* triclinic SbO(SO₄) [P-1, #2]: r2SCAN EFG tensor eigenvalue V_zz for S -2.46 ×10²¹ V/m², asymmetry parameter of the electric field gradient at S 0.79, absolute value of eQV_zz/h at the sulfur nucleus 4.13 MHz, highest-frequency S NQR line 2.27 MHz
* (110)-oriented tetragonal CdZnTe₂ surface [I-42d, #122], top layer Te, then CdZn, from the bulk band edges: r2SCAN+rVV10 surface electron affinity 3.99 eV
* orthorhombic PrV₂O₆(IO₃) [Pbcm, #57], at 300 K: r2SCAN phonon frequency below which 50% of the heat is carried 59 cm⁻¹, phonon frequency below which 90% of the heat is carried 353 cm⁻¹
* monoclinic Rb₃La₂PrTe₆ [C2/m, #12]: r2SCAN+rVV10 hole mass along the b-axis 0.53 m0, a-axis hole mass m_h,a 0.53 m0, effective mass of holes along c* 2.5 m0